First-principles data

DFT (r2SCAN) run on beta-PbO2 (P42/mnm) finished: phonon mean free path at 50% cumulative lattice thermal conductivity at room temperature (BTE, r2SCAN) = 28.3 nm, 4-phonon to total scattering rate ratio for heat-carrying modes (phonon BTE, r2SCAN, 300 K) = 11.0 %
DFT (r2SCAN) run on spinel MnFe₂O₄ (Fd3̄m) finished: phonon mean free path at 50% cumulative lattice thermal conductivity at room temperature (BTE, r2SCAN) = 84.3 nm, 4-phonon to total scattering rate ratio for heat-carrying modes (phonon BTE, r2SCAN, 300 K) = 7.0 %